Computed values

When the point defect Co_Pd (6-fold site) in Pd2Ge3 (#62) (6.25% Co doping) is calculated with DFT (PBEsol), the DOS within ~0.4 eV of E_F is 0.277 states/eV per atom. When the point defect Ti_i× in Ti10Ga3As3 (#189) (cell size N_atoms = 48) is calculated with DFT (PBEsol), the DOS within ~0.4 eV of E_F is 0.777 states/eV per atom. We ran r2SCAN+SOC on PuAl3 (Pm-3m) (+4.5% biaxial strain in the (001) plane, other dimensions held) and found that its DOS within ~0.4 eV of E_F is 0.995 states/eV per atom, its maximum atom-resolved spin moment is 4.987 Bohr magnetons and its largest magnitude of the atomic orbital moment μ_L is 1.596 Bohr magnetons. We ran DFT (r2SCAN) on IrCoCuAl3 (#99) and found that its DOS within ~0.4 eV of E_F is 0.210 states/eV per atom, its spin polarization near the Fermi level is 1.75 % and its maximum atom-resolved spin moment is 0.754 Bohr magnetons. We ran DFT (PBEsol) on the point defect Ag_Cu (6-fold site) in Cu4GaP10 (#160) (substituted fraction x = 1/8) and found that its DOS within ~0.4 eV of E_F is 0.314 states/eV per atom. We ran DFT (PBEsol) on δ-Ni2Al3 (#164) and found that its DOS within ~0.4 eV of E_F is 0.287 states/eV per atom. We ran DFT (r2SCAN) on Zr2Pt2SSe7 (#156) and found that its DOS within ~0.4 eV of E_F is 0.142 states/eV per atom. We ran hybrid DFT (HSE06) on MgLaCoAl2 (#123) and found that its DOS within ~0.4 eV of E_F is 0.270 states/eV per atom. When BaSr2Ca3 (#123) is calculated with DFT (PBEsol), the DOS within ~0.4 eV of E_F is 1.442 states/eV per atom. We ran DFT (LDA) on La2CoGa8 (#123) (uniaxial strain ε = -1% along [100]) and found that its DOS within ~0.4 eV of E_F is 0.429 states/eV per atom. We ran vdW-DF on the point defect Ga_Zn (6-fold site) in Au6Zn8Sn (#148) (substituted fraction x = 1/16) (remark: doubtful) and found that its DOS within ~0.4 eV of E_F is 0.236 states/eV per atom. We ran DFT (PBEsol) on Y6As5S (#12) (+3% biaxial strain parallel to (001)) and found that its DOS within ~0.4 eV of E_F is 0.177 states/eV per atom, its total energy per atom referenced to zero strain is 18.13 meV/atom and its ⟨σ_∥⟩ (tension positive) is 4.177 GPa. When the point defect Bi_Ta in L12 TaCo3 (substituted fraction x = 1/8) is calculated with hybrid DFT (HSE06), the DOS within ~0.4 eV of E_F is 0.342 states/eV per atom. When Hf3Zr3CN3 (#8) is calculated with HISS, the DOS within ~0.4 eV of E_F is 0.306 states/eV per atom. We ran hybrid DFT (HSE06) on the point defect Bi_In× (site 2 of 2) in In3BiTe4 (#139) (cell size N_atoms = 32) and found that its DOS within ~0.4 eV of E_F is 0.401 states/eV per atom. When Ge5Si2C (Cmm2) is calculated with optPBE-vdW (remark: doubtful), the DOS within ~0.4 eV of E_F is 0.090 states/eV per atom. When Si substituting for C (site 1 of 2) in Zr5C4O (C2/m) (1 in 12) is calculated with hybrid DFT (HSE06), the DOS within ~0.4 eV of E_F is 0.242 states/eV per atom. When the point defect Pt_Co in Heusler TiCo2Al (substituted fraction x = 1/16) is calculated with DFT (LDA), the DOS within ~0.4 eV of E_F is 0.758 states/eV per atom, the spin polarization near the Fermi level is 14.02 %, the net spin magnetization integrated over the cell is 6.187 Bohr magnetons and the maximum atom-resolved spin moment is 0.462 Bohr magnetons. When the point defect Nb_Hf× (site 2 of 3) in Hf3Ta2NbN6 (#156) (cell size N_atoms = 48) is calculated with DFT (r2SCAN), the DOS within ~0.4 eV of E_F is 0.282 states/eV per atom. When a neutral Ir vacancy in Ir2ZnAl (P4/mmm) (32-atom cell) is calculated with hybrid DFT (HSE06), the DOS within ~0.4 eV of E_F is 0.247 states/eV per atom. When ZrRe2Pd9 (#123) is calculated with TASK, the DOS within ~0.4 eV of E_F is 0.389 states/eV per atom, the spin polarization near the Fermi level is 72.59 % and the maximum atom-resolved spin moment is 2.792 Bohr magnetons. We ran DFT (r2SCAN) on the point defect Pb_Ta in Ta2NbB6 (#162) (substituted fraction x = 1/6) and found that its DOS within ~0.4 eV of E_F is 0.327 states/eV per atom. When HfTiAg10 (I4/mmm) (+1% uniaxial strain along [001]) is calculated with DFT (PBEsol), the DOS within ~0.4 eV of E_F is 0.560 states/eV per atom, the total energy per atom referenced to zero strain is 0.404 meV/atom and the stress along the uniaxial loading direction (positive for tension) is 0.660 GPa. We ran DFT (r2SCAN) on the point defect C_N (next to 3 V and 3 Zr) in ZrTiVN3 (#156) (8.33% C doping) (remark: doubtful: the cells may differ in a second way, such as a distortion that only some of them made, so their differences needn't come from the stated change) and found that its DOS within ~0.4 eV of E_F is 0.473 states/eV per atom.